DFT results

We ran GFN1-xTB (tight binding) on InGa2Al3As5P (Cm) and found that its unit cell volume is 546.5 Å³ and its number of formula units Z is 2.
When Zr4C3N (Cmmm, no. 65) is calculated with r²SCAN, the unit-cell volume (16 atoms) is 205.2 Å³ and the volume per atom is 12.82 Å³.
When Sc6ON4 (C2/m) is calculated with GGA-PBEsol, the volume of the unit cell is 267.9 Å³ and the number of formula units Z is 2.
We ran GGA-PBEsol on Li2Nb2O3Te3 (R3, no. 146) and found that its volume of the conventional unit cell (hexagonal axes) is 545.4 Å³ and its number of formula units Z is 3.
When InGa3N4 (P-6m2, no. 187) is calculated with GFN1-xTB (tight binding), the unit cell volume (8 atoms) is 109.3 Å³ and the volume per atom is 13.66 Å³.
We ran r²SCAN on NbTi2Mo3N6 (P3m1, no. 156) and found that its unit cell volume is 119.5 Å³ and its number of atoms in the cell is 12.
When Ge5C2F2 (P-1, no. 2) is calculated with r²SCAN+rVV10, the volume of the conventional unit cell (72 atoms) is 1268 Å³.
We ran GGA-PBEsol on Cu5As2 (R-3m, no. 166) and found that its cell volume V (hexagonal axes, 21 atoms) is 293.8 Å³.
We ran r²SCAN+D3(BJ) on TaPt2SeS4Te (Cm, no. 8) and found that its cell volume (Z = 2) is 375.9 Å³.
We ran r²SCAN on Yb4Rh7P6 (Im-3m, no. 229) and found that its unit cell volume is 535.2 Å³ and its number of formula units Z is 2.
We ran r²SCAN+rVV10 on In3AlTeSe5 (Pm, no. 6) and found that its cell volume is 272.8 Å³, its number of formula units Z is 1 and its volume per atom is 27.28 Å³.
When SrCa5Po6 (C2/m, no. 12) is calculated with r²SCAN+rVV10, the volume of the conventional unit cell (Z = 2) is 844.3 Å³.